DFT results

Q: What does PET-OMat-S (machine-learned potential) give for tetragonal TiCuAl5 in P4/mmm?
A: The min. optical phonon freq. at Γ (imag. as negative) is 141.0 cm⁻¹.

Task: estimate the r²SCAN result for monoclinic PtRhO4 in P2/m.
Answer: mean net atomic charge of Pt from Bader analysis 1.77 e, mean net atomic charge of Rh from Bader analysis 1.67 e and mean net atomic charge of O from Bader analysis -0.86 e

Q: What does r²SCAN + SOC give for free holes in tetragonal CaPdF4 in I4/mcm (remark: The undoped crystal's own electrons and holes change the coefficient by 10 μV/K or more up to 10¹⁹ per cm³ at 900 K, and the second set's often at heavier doping and lower temperature too. Those values, of which some even have their sign reversed, hang on the gap, and on giving electrons and holes the same relaxation time. r2SCAN usually makes a gap too narrow. HSE06 gives these bands a gap of 3.42 eV; The holes are so heavy that they may hop rather than move in bands, which the calculation assumes)?
A: The peak thermoelectric power factor per relaxation time at room temperature is 7.3 ×10¹⁰ W/(m K² s), the peak thermoelectric power factor per relaxation time at 600 K is 4.9 ×10¹⁰ W/(m K² s) and the peak thermoelectric power factor per relaxation time at 900 K is 3.4 ×10¹⁰ W/(m K² s).

Task: estimate the r²SCAN result for orthorhombic Nb5Ru6Zn in Cmmm.
Answer: ε″ (interband, 3 eV) 32 and ε″ (interband, 5 eV) 15

Task: estimate the r²SCAN result for cubic CoRhAs in F-43m.
Answer: R(450 nm) 52 %, R(550 nm) 59 %, R(633 nm) 62 % and R(650 nm) 62 %

Task: estimate the r²SCAN+rVV10 result for orthorhombic NaNbO(SeO3)2 in Cmc21.
Answer: enthalpy of formation -1.73 eV per atom

Task: estimate the r²SCAN+rVV10 shifted to the HSE06 gap result for monoclinic CsNaZnTe2 in C2/c.
Answer: long-wavelength refractive index 2.27, high-frequency dielectric constant 5.14, n at 589 nm 2.45, optical anisotropy Δn in the long-wavelength limit 0.104, Δn at 589 nm 0.111 and E_onset (direct absorption, α = 1/μm) 2.88 eV

Task: estimate the PBEsol result for tetragonal Pt2AuZn3 in P4/mmm (at p = 3 GPa).
Answer: min. optical phonon freq. at Γ (imag. as negative) 50.05 cm⁻¹